intermetallic Hf₂NbIn (P4/mmm)
functional: r2SCAN meta-GGA
ε1 at 633 nm: 5.9
ε2 at 633 nm: 18

Ca2MgIn5 (I4/mmm)
functional: r2SCAN meta-GGA
ε1 at 633 nm: -26
ε2 at 633 nm: 16

calcium fluoride (CaF) (P4/nmm)
functional: r2SCAN+rVV10
ε1 at 633 nm: -0.03
ε2 at 633 nm: 0.62

Pd7Te (Fm-3m)
functional: r2SCAN meta-GGA
ε1 at 633 nm: -10
ε2 at 633 nm: 24

intermetallic ScMgCd₂ (Fm-3m)
functional: r2SCAN meta-GGA
ε1 at 633 nm: -0.75
ε2 at 633 nm: 12

intermetallic Mg₁₂InSn₃ (P4/mmm)
functional: r2SCAN meta-GGA
ε1 at 633 nm: -22
ε2 at 633 nm: 44

strontium gold tin germanide (SrAu₂SnGe) (P4/nmm)
functional: r2SCAN meta-GGA
ε1 at 633 nm: -2.0
ε2 at 633 nm: 12

Y5MgAu6 (Immm)
functional: r2SCAN meta-GGA
ε1 at 633 nm: -5.1
ε2 at 633 nm: 6.7

intermetallic BaNi₂Zn₃ (Cmcm)
functional: r2SCAN meta-GGA
ε1 at 633 nm: -7.4
ε2 at 633 nm: 13

intermetallic Zr₆InGa (P4/mmm)
functional: r2SCAN meta-GGA
ε1 at 633 nm: -1.6
ε2 at 633 nm: 21

AlGaCo₂Fe₂Mn₂ (P-4m2)
functional: r2SCAN meta-GGA
ε1 at 633 nm: 2.7
ε2 at 633 nm: 25

intermetallic CaYAgAu (F-43m)
functional: r2SCAN meta-GGA
ε1 at 633 nm: -3.9
ε2 at 633 nm: 3.9